Q: What does r2SCAN give for VFe₃Rh₄ (Pmma)?
A: The formation energy is -0.23 eV/atom.